At the DFT (PBEsol) level, NiPd₂Mn₃ (Imma) shows a unit-cell volume of 325.9 Å³ and a number of formula units Z of 4.